First-principles data

Q: What does r²SCAN+D3(BJ) give for chlorargyrite (silver(I) chloride)?
A: The unit cell volume is 166.3 Å³ and the number of atoms in the cell is 8.

Q: What does PBEsol give for Gd2Cu2AlGa5 in Amm2?
A: The unit cell volume (20 atoms) is 351.0 Å³ and the volume per atom is 17.55 Å³.

Q: What does HSEsol give for BaPb2F6 in P3, #143?
A: The unit-cell volume (9 atoms) is 144.2 Å³.

Q: What does PBE+U give for KAgCrF6 in Imma, #74?
A: The conventional cell volume (Z = 4) is 566.3 Å³.

Q: What does PBEsol give for Ga3TiSn2N2 in P3m1, #156?
A: The unit cell volume (8 atoms) is 153.4 Å³.

Task: estimate the r²SCAN+U+rVV10 result for K2CrF5 in P4/mmm, #123.
Answer: conventional cell volume (Z = 1) 131.4 Å³

Q: What does r2SCAN give for MnCo3Ga8 in P4/mmm, #123?
A: The unit cell volume (12 atoms) is 182.2 Å³.

Task: estimate the r2SCAN result for Y2Sc4Au3C3 in C2/c, #15.
Answer: cell volume V 848.6 Å³, number of atoms in the cell 48 and volume per atom 17.68 Å³

Q: What does PET-OMat-S (machine-learned potential) give for Pd3PtGe2Si2 in Pm, #6?
A: The unit-cell volume is 127.4 Å³ and the number of formula units Z is 1.

Q: What does optB88-vdW give for Y2CN2O2 in P-3m1, #164?
A: The unit cell volume (7 atoms) is 98.54 Å³ and the volume per atom is 14.08 Å³.

Q: What does optB88-vdW give for L12 TiIr3 in Pm-3m?
A: The conventional cell volume (Z = 1) is 58.17 Å³.

Task: estimate the LDA result for Ge2Sn5Si in Cmm2, #35.
Answer: unit cell volume 478.1 Å³ and number of atoms in the cell 16

Q: What does PBE give for B2 VMn?
A: The unit cell volume is 23.68 Å³ and the number of atoms in the cell is 2.

Q: What does r2SCAN give for Ca3MgAu6Ge4 in Imm2, #44?
A: The cell volume (28 atoms) is 560.0 Å³ and the volume per atom is 20.00 Å³.

Task: estimate the r²SCAN+U result for Li2Fe2NpO6 in C2/m, #12.
Answer: cell volume 247.7 Å³, number of atoms in the cell 22 and volume per atom 11.26 Å³

Q: What does r²SCAN+rVV10 give for alpha′-CoFe?
A: The unit cell volume is 22.62 Å³ and the number of formula units Z is 1.

Task: estimate the PBEsol, at 300 K with vibrations, on the crystal relaxed again in that result for niobium tin carbide MAX phase.
Answer: unit cell volume (Z = 2) 125.4 Å³ and volume per atom 15.68 Å³

Q: What does PET-OMAD-S (machine-learned potential) give for SiGe in Cm, #8?
A: The unit cell volume is 339.6 Å³, the number of formula units Z is 8 and the volume per atom is 21.22 Å³.

Task: estimate the r2SCAN result for V3BiSb in R-3m, #166.
Answer: volume of the unit cell (hexagonal axes, Z = 6) 548.0 Å³

Q: What does r2SCAN give for Sr2PtGa2 in C2/m, #12?
A: The unit cell volume (Z = 4) is 536.2 Å³.

Task: estimate the RPBE result for cubic aluminium phosphide.
Answer: unit cell volume 169.9 Å³ and number of formula units Z 4

Q: What does r²SCAN+U give for CsFeO2 in Cmce, #64?
A: The unit cell volume is 633.6 Å³ and the number of formula units Z is 8.

Task: estimate the r²SCAN+rVV10 result for BiZnO2Cl in P4mm.
Answer: unit-cell volume (Z = 1) 88.20 Å³

Task: estimate the PBEsol result for diamond cubic elemental tin.
Answer: unit cell volume (8 atoms) 279.9 Å³ and volume per atom 34.99 Å³